Ca1 H4 K1 Rb1 in I4mm, no. 107 by r2SCAN shifted to the HSE06 gap => long-wavelength refractive index 1.63, high-frequency relative permittivity 2.66, refractive index at 589 nm 1.67, long-wavelength refractive-index anisotropy 0.006, birefringence value (Δn) at λ = 589 nm 0.008, νd 20